DFT results

AgHg2InSe4 (I-42m) was studied in PET-MAD-S 1.6 (machine-learned potential), where its unit-cell volume equals 461.7 Å³, its number of atoms in the cell equals 16 and its volume per atom equals 28.86 Å³.
SrSc4Ga5 (P4/mmm) was studied in BEEF-vdW, where its cell volume equals 207.5 Å³ and its number of formula units Z equals 1.